TaOsGe [F-43m, cubic] / r²SCAN / theoretical density 13.63 g/cc / cohesion energy 6.81 eV/atom / total DOS at the Fermi energy 1.247 per eV per atom
NiBe2Ge [I4/mmm, tetragonal] / r²SCAN / theoretical density 5.83 g/cc / cohesion energy 3.91 eV/atom / total DOS at the Fermi energy 0.23 per eV per atom
Bi3Al2Te3Br6Cl3 [Cm], no spin / r²SCAN+D4 / theoretical density 4.54 g/cc
Hg5Sn2F12 [P-1, triclinic] / r²SCAN+rVV10 / theoretical density 7.72 g/cc / energy relative to competing phases 10 meV/atom / cohesion energy 3.16 eV/atom
strontium iodate [C2/c, monoclinic] / GGA-PBE / theoretical density 4.51 g/cc / energy relative to competing phases 6 meV/atom / cohesion energy 3.59 eV/atom [experiment: Sr(IO3)2 (P-1): density = 5.045 g/cm³ (288 K)]
MgGa2Te4 [I-42m, tetragonal] / r²SCAN+rVV10 / theoretical density 5.05 g/cc / cohesion energy 3.11 eV/atom
LuBiTe3 [P3m1, trigonal] / r²SCAN+D4 / theoretical density 7.38 g/cc / energy relative to competing phases 28 meV/atom
trisodium orthoborate [Cmcm, orthorhombic] / GGA-PBE / theoretical density 2.47 g/cc / energy relative to competing phases 40 meV/atom / cohesion energy 4.62 eV/atom
GdCr3Si2 [P6/mmm, hexagonal] / r²SCAN / theoretical density 6.11 g/cc / cohesion energy 4.25 eV/atom / total DOS at the Fermi energy 0.45 per eV per atom
V3B4 [Immm, orthorhombic] / r²SCAN / theoretical density 5.51 g/cc / cohesion energy 6.42 eV/atom / total DOS at the Fermi energy 0.38 per eV per atom [experiment: density = 5.43 g/cm³ (orthorhombic, theoretical (X-ray) density)]
Y2Ru2O7 [Fd-3m] / r²SCAN / theoretical density 6.25 g/cc / energy relative to competing phases -19 meV/atom / cohesion energy 6.16 eV/atom
CsBeB3N4 [P6_3/mmc, hexagonal] / r²SCAN / theoretical density 2.76 g/cc / energy relative to competing phases -84 meV/atom / cohesion energy 5.93 eV/atom
La4NpN5 [I4/mmm, tetragonal] / r²SCAN / theoretical density 8.01 g/cc / energy relative to competing phases 13 meV/atom / cohesion energy 5.94 eV/atom / total DOS at the Fermi energy 0.32 per eV per atom
K3YIr2O9 [P6_3/mmc, hexagonal] / r²SCAN / theoretical density 5.87 g/cc / energy relative to competing phases 26 meV/atom / cohesion energy 4.76 eV/atom
LaMnRuO6 [P312, trigonal] / r²SCAN / theoretical density 5.63 g/cc / cohesion energy 5.61 eV/atom
vanadium dioxide fluoride [Cc, monoclinic] / r²SCAN / theoretical density 3.47 g/cc / cohesion energy 5.45 eV/atom
CuBr2Cl5 [P2/c, monoclinic] / r²SCAN+rVV10 / theoretical density 3.24 g/cc / energy relative to competing phases 78 meV/atom / cohesion energy 2.02 eV/atom
hafnium(I) chloride [R-3m, rhombohedral] / GGA-PBE / theoretical density 7.13 g/cc / energy relative to competing phases -106 meV/atom / cohesion energy 5.20 eV/atom / total DOS at the Fermi energy 0.20 per eV per atom
Th3Sn [Pm-3m, cubic] / GGA-PBE / theoretical density 11.22 g/cc / energy relative to competing phases 26 meV/atom / cohesion energy 5.81 eV/atom / total DOS at the Fermi energy 1.37 per eV per atom
SiCH2Br2 [Ima2] / r²SCAN+rVV10 / theoretical density 2.99 g/cc / cohesion energy 3.88 eV/atom
Bi2O2Se [R-3] / r²SCAN+D4 / theoretical density 8.35 g/cc
K2Mn5Cl12 [C2/m, monoclinic] / r²SCAN+U+rVV10 / theoretical density 2.52 g/cc / energy relative to competing phases 29 meV/atom
rocksalt yttrium monoselenide [Fm-3m, cubic], under biaxial strain of +2% in the (001) plane / GGA-PBEsol / theoretical density 5.839 g/cc / mean nearest-neighbour distance 2.836 Å / minimum first-shell distance around Se 2.836 Å / longest Se–X distance (X = first-shell neighbor) 2.901 Å / perpendicular strain ε_⊥ along the (001) normal -0.320 %
Os2Rh [Cmcm, orthorhombic] / r²SCAN / theoretical density 19.30 g/cc / energy relative to competing phases 5 meV/atom / cohesion energy 7.22 eV/atom / total DOS at the Fermi energy 0.68 per eV per atom
NaCuZrSe3 [Cmcm, orthorhombic] / GGA-PBE / theoretical density 5.10 g/cc / energy relative to competing phases 8 meV/atom / cohesion energy 4.18 eV/atom
PdGa5 [I4/mcm, tetragonal] / r²SCAN / theoretical density 7.36 g/cc / energy relative to competing phases 12 meV/atom / cohesion energy 3.27 eV/atom / total DOS at the Fermi energy 0.20 per eV per atom
SrBeSi2N4 [R3, rhombohedral] / r²SCAN / theoretical density 3.62 g/cc / cohesion energy 5.66 eV/atom
V2Co3RhGa2 [P4_2/mcm, tetragonal] / GGA-PBE / theoretical density 8.64 g/cc / energy relative to competing phases 28 meV/atom / cohesion energy 4.94 eV/atom / total DOS at the Fermi energy 0.48 per eV per atom
NaInS2 [Fd-3m, cubic] / GGA-PBE / theoretical density 3.93 g/cc / energy relative to competing phases 14 meV/atom / cohesion energy 3.25 eV/atom
Ra2AgBi [Fm-3m, cubic] / r²SCAN / theoretical density 7.90 g/cc / energy relative to competing phases 54 meV/atom / cohesion energy 2.70 eV/atom
MgFeInTe4 [P3m1, trigonal] / r²SCAN / theoretical density 5.08 g/cc / energy relative to competing phases 87 meV/atom / cohesion energy 2.98 eV/atom
NaCa4Ta3S12 [P2_1/c, monoclinic] / r²SCAN / theoretical density 3.35 g/cc / energy relative to competing phases 29 meV/atom / cohesion energy 5.07 eV/atom